According to r2SCAN+U+rVV10, RbSn2VF8 [P-1] has a field gradient Vzz (V) of -8.43 ×10²¹ V/m², a field gradient's asymmetry (V) of 0.08, a quadrupole coupling size (V) of 10.6 MHz and a highest NQR line (V) of 2.27 MHz.